{"compound": "HfMoC", "space_group": "P3m1, #156", "method": "r2SCAN meta-GGA", "unit cell volume [Å³]": 42.25, "number of formula units Z": 1}